Computed values

With r2SCAN+rVV10 with HSE06 band edges, we obtain for hexagonal TaB$_{2}$(10-11) on a rock-salt MgO(100) substrate (remark: this method failed a lab check: a barrier's change between two metals on one substrate) an electron Schottky barrier of 3.14 eV and a hole Schottky barrier of 3.56 eV.

With r2SCAN with hybrid band edges, we obtain for the 1L WSe$_{2}$–a-CaO interface (remark: a learned potential made the glass; this method failed its lab check) an E$_{c}$(CaO) - E$_{c}$(WSe$_{2}$) of 2.471 eV and an E$_{v}$(WSe$_{2}$) - E$_{v}$(CaO) of 0.534 eV.

With r2SCAN+rVV10 with HSE06 band edges, we obtain for cubic Ir(111) on a trigonal PtS$_{2}$(0001) substrate (remark: this method failed a lab check: a barrier's change between two metals on one substrate) an electron Schottky barrier of 0.660 eV and a hole Schottky barrier of 0.540 eV.

With r2SCAN with HSE06 band edges, we obtain for a V$_{3}$Pt/InP(110) stack (remark: this method failed its lab check) an electron Schottky barrier of 0.29 eV and a hole Schottky barrier of 1.04 eV.

With r2SCAN with HSE06 band edges, we obtain for a Pd$_{3}$P/β-Ga$_{2}$O$_{3}$(100) stack (remark: this method failed its lab check) an electron Schottky barrier of 0.92 eV and a hole Schottky barrier of 3.27 eV.

With r2SCAN with HSE06 band edges, we obtain for a V$_{3}$Pt/3C-SiC(001) stack (remark: this method failed its lab check) an electron Schottky barrier of 0.43 eV and a hole Schottky barrier of 1.79 eV.

Calculations on fcc Au(111) on an orthorhombic YF$_{3}$(010) substrate with r2SCAN+rVV10 with HSE06 band edges (remark: this method failed a lab check: a barrier's change between two metals on one substrate) yield an electron Schottky barrier of 4.34 eV and a hole Schottky barrier of 5.98 eV.

With r2SCAN+rVV10 with HSE06 band edges, we obtain for R-3m Bi4Se3(0001) on P21/c TaON(100) (remark: this method failed a lab check: a barrier's change between two metals on one substrate) an electron Schottky barrier of 0.37 eV and a hole Schottky barrier of 2.70 eV.

Calculations on hexagonal Tc(0001) on a rhombohedral YOF(0001) substrate with r2SCAN+rVV10 with HSE06 band edges (remark: this method failed a lab check: a barrier's change between two metals on one substrate) yield an electron Schottky barrier of 2.66 eV and a hole Schottky barrier of 4.00 eV.

With r2SCAN+rVV10 with HSE06 band edges, we obtain for hexagonal Co(0001) on a trigonal La$_{2}$O$_{3}$(0001) substrate (remark: this method failed a lab check: a barrier's change between two metals on one substrate) an electron Schottky barrier of 1.83 eV and a hole Schottky barrier of 3.44 eV.

Calculations on BaSi on AlGaN2(10-10) with r2SCAN with HSE06 band edges (remark: this method failed its lab check) yield an electron Schottky barrier of 1.71 eV and a hole Schottky barrier of 2.47 eV.

Calculations on a LaPt$_{2}$/SiGe(110) stack with r2SCAN with HSE06 band edges (remark: this method failed its lab check) yield an electron Schottky barrier of 0.72 eV and a hole Schottky barrier of 0.31 eV.

Calculations on cubic ZrRh$_{3}$(110) on an orthorhombic AlGaN$_{2}$(100) [wurtzite (11-20)] substrate with r2SCAN+rVV10 with HSE06 band edges (remark: this method failed a lab check: a barrier's change between two metals on one substrate) yield an electron Schottky barrier of 2.11 eV and a hole Schottky barrier of 2.28 eV.

With r2SCAN with HSE06 band edges, we obtain for a TaMoN/O-terminated diamond(111) stack (remark: this method failed its lab check) an electron Schottky barrier of 2.80 eV and a hole Schottky barrier of 2.50 eV.

With r2SCAN with HSE06 band edges, we obtain for a NiSi$_{2}$/AlAs(001) stack (remark: this method failed a lab check: a barrier's change between two contacts on one III–V crystal; this method failed a lab check: a barrier's change between two nitrides or other such compounds on Si or Ge) an electron Schottky barrier of 1.02 eV and a hole Schottky barrier of 0.97 eV.

With r2SCAN+rVV10 with HSE06 band edges, we obtain for the interface between W(110) and MgWO$_{4}$(010) an electron Schottky barrier of 0.54 eV.

Calculations on 1L MoS$_{2}$ contacted by Bi(01-12) with r2SCAN+rVV10 with HSE06 band edges (remark: this method failed a lab check: a barrier's change between two contacts, against spectra) yield an electron Schottky barrier of 0.372 eV and a hole Schottky barrier of 1.71 eV.

With r2SCAN+rVV10 with HSE06 band edges, we obtain for Mo(110) on In2O3(0001) (corundum structure) an electron Schottky barrier of -1.29 eV.

Calculations on a FeCo$_{2}$Ga/diamond(110) stack with r2SCAN with HSE06 band edges (remark: this method failed its lab check) yield an electron Schottky barrier of 4.17 eV and a hole Schottky barrier of 1.12 eV.

With r2SCAN+rVV10 with HSE06 band edges, we obtain for hexagonal AuSn(10-11) on a cubic YNiBi(110) substrate (remark: this method failed a lab check: a barrier's change between two metals on one substrate) an electron Schottky barrier of 0.24 eV and a hole Schottky barrier of -0.03 eV.

Calculations on Fm-3m Au(100) on Cmcm Sr3Sn2O7(100) with r2SCAN+rVV10 with HSE06 band edges (remark: this method failed a lab check: a barrier's change between two metals on one substrate) yield an electron Schottky barrier of 1.58 eV and a hole Schottky barrier of 2.55 eV.

Calculations on a ReO$_{3}$/α-Ga$_{2}$O$_{3}$(0001) stack with r2SCAN with HSE06 band edges (remark: this method failed its lab check) yield an electron Schottky barrier of 1.78 eV and a hole Schottky barrier of 2.84 eV.

Calculations on a Mg$_{2}$Er/ZnO(0001) stack with r2SCAN with HSE06 band edges (remark: this method failed its lab check; 4f levels left out) yield an electron Schottky barrier of -0.14 eV and a hole Schottky barrier of 2.64 eV.

Calculations on Im-3m Cr(110) on Pm-3m RbAu(110) with r2SCAN+rVV10 with HSE06 band edges (remark: this method failed a lab check: a barrier's change between two metals on one substrate) yield an electron Schottky barrier of -0.10 eV and a hole Schottky barrier of 0.28 eV.